When Mo2WTe6 [#12] (biaxially strained by -1.2% in the (001) plane) is calculated with r2SCAN+rVV10 (remark: doubtful: the average over energy may be far from the value at the Fermi level itself, and can even change the other way), the electronic density of states near the Fermi level (within about 0.2 eV) is 0.527 states/eV per atom.

When L21 GaTaNi2 is calculated with r2SCAN meta-GGA, the Fermi-level density of states is 0.48 per eV per atom.

We ran r2SCAN meta-GGA on CrLaS3 [#62] and found that its second-order elastic constant C11 is 125 GPa, its second-order elastic constant C12 is 56.7 GPa, its second-order elastic constant C13 is 71.3 GPa, its second-order elastic constant C22 is 173 GPa, its second-order elastic constant C23 is 49.4 GPa and its second-order elastic constant C33 is 160 GPa.

We ran r2SCAN meta-GGA on Zr3Nb2Ir3 [P63/mcm] and found that its maximum ρλ over the transport axes is 25.8 ×10⁻¹⁶ Ω m².

When ZnCaLi2Rb2Se4 [#21] (sheared by +2.25% between the [010] and [001] axes) is calculated with PET-OMat-S+D3(BJ) (machine-learned potential), the energy relative to the unstrained structure is 0.350 meV/atom and the shear stress σs is 0.186 GPa.

We ran r2SCAN + SOC on BeB2H8 [#15] and found that its valence-band spin-splitting energy is 0.00 meV, its valence-band spin-splitting constant is 0.00 eV Å, its spin splitting of the conduction band is 0.00 meV and its conduction band spin splitting parameter αc is 0.00 eV Å.

When SrBaRbO6Br [#160] is calculated with DFT (PBEsol), the frequency of the lowest Γ-point optical mode (negative values denote imaginary frequencies) is 85.00 cm^-1.

We ran r2SCAN + SOC on Cr2FeAgO8 [#164] and found that its MAE/V is 0.071 MJ/m³, its MAE is 0.072 meV per magnetic atom, its μ₀H_a is 0.50 T, its magnetic hardness parameter κ is 0.84, its theoretical (BH)_max is 25 kJ/m³ and its magnetic polarization J (spin only) is 0.36 T.

We ran r2SCAN meta-GGA on a random alloy of CdSiAs0.75P1.25 [I-42d] and found that its average cadmium–arsenic nearest-neighbour (NN) separation is 2.64 Å, its average cadmium–phosphorus nearest-neighbour (NN) separation is 2.58 Å, its average silicon–arsenic nearest-neighbour (NN) separation is 2.35 Å and its average silicon–phosphorus nearest-neighbour (NN) separation is 2.26 Å.

We ran r2SCAN meta-GGA on PtLa6O12 [#148] and found that its EFG tensor eigenvalue Vzz for La is -20.8 ×10²¹ V/m², its asymmetry parameter of the electric field gradient at La is 0.36, its abs(CQ) for La is 104 MHz and its highest ν_NQR(La) is 21.9 MHz.

We ran r2SCAN+rVV10 shifted to the HSE06 gap on TcTl3F7 [#8] and found that its long-wavelength index of refraction is 1.81, its optical dielectric constant is 3.28, its index of refraction at 589 nm is 1.85, its long-wavelength birefringence is 0.070, its birefringence at a wavelength of 589 nm is 0.081 and its Abbe number is 27.

We ran HSE06 hybrid DFT on the (Al_Si–La_Zr) defect complex in zircon-type ZrSiO4 and found that its metastable charge-state transition level (-/0) referenced to the VBM is 0.57 eV and its metastable charge-state transition level (-/0) under the CBM is 5.88 eV.